Simulation summary

| Formula | Space group | Theory | Remark | Total magnetic moment [μB/formula unit] |
|---|---|---|---|---|
| tetragonal pentamolybdenum trisilicide | - | PBE+D3 | - | 0.00 |
| Ba2NiBr6 | No. 14 | r2SCAN+U+rVV10 | - | 0.00 |
| Li6CoAl3 | No. 25 | DFT (PBE) | - | 0.56 |
| Cs3Cu2O5 | No. 12 | DFT (r2SCAN) | the magnetic order is undecided | 0.00 |
| CuZnF6 | No. 163 | DFT (r2SCAN) | - | 1.00 |
| CuAlSi2P4 | No. 82 | hybrid DFT (HSE06) | - | 0.00 |
| Na2Ca2Eu | P-3m1 | r2SCAN+rVV10 | the magnetic order is undecided | 0.00 |
| Sr3CaS4 | No. 65 | DFT (r2SCAN) | - | 0.00 |
| Sr2MnPdSi | No. 63 | DFT (PBE) | - | 0.00 |
| Zr2TiNb | No. 123 | DFT (r2SCAN) | - | 0.00 |
| CsNa2Au3Bi2 | No. 164 | r2SCAN+rVV10 | - | 0.00 |
| Cs4KThP3 | No. 12 | r2SCAN+rVV10 | - | 0.00 |
| Th2MoN3 | Immm | DFT (r2SCAN) | the magnetic order is undecided | 0.00 |
| AgHg2BS4 | No. 31 | r2SCANh | - | 0.00 |
| Bi2GeTe4 | No. 166 | HSE06+D3 | - | 0.00 |
| NaGaSi2N4 | Pc | DFT (r2SCAN) | - | 0.00 |
| WRu3 | No. 194 | DFT (r2SCAN) | - | 0.00 |
| Ru2ZrGe | Fm-3m | r2SCAN+rVV10 | - | 0.00 |
| KBa6GdZr2Ti6O24 | Cm | DFT (r2SCAN) | the magnetic order is undecided | 7.00 |
| CoMoN2 | No. 187 | DFT (r2SCAN) | - | 0.00 |
| BeZnGeSiAs4 | I-4 | hybrid DFT (HSE06) | - | 0.00 |
| MnFe2 | No. 139 | DFT (r2SCAN) | - | 0.00 |
| CoSc2VN4 | P-1 | DFT (r2SCAN) | the magnetic order is undecided | 1.11 |
| W4Zn3 | No. 150 | DFT (r2SCAN) | - | 0.00 |